| Compound | Symmetry | Functional | Remark | Result |
|---|---|---|---|---|
| Pt5Sc6 | I4/mmm | r²SCAN+rVV10 | - | density 10.38 g/cm³; energy above competing phases 52 meV/atom; cohesive energy 6.25 eV/atom; states at Fermi level 0.57 per eV per atom |
| ReRb2H9 | P-62m | r²SCAN | - | bulk over shear modulus 2.34; longitudinal sound speed 2.71 km/s; transverse sound speed 1.41 km/s; mean sound speed 1.58 km/s; Debye temperature 197 K; minimum lattice thermal conductivity 0.54 W/(m K) |
| In6PdY | P4/mmm | r²SCAN | - | volume 24.6 Å³/atom |
| CuZn7 | Fmmm | DFT-LDA | doubtful: it relaxed to a cell whose proportions differ from the given one's by over 8% | lowest optical phonon at the zone centre (negative if imaginary) 93.90 cm⁻¹ |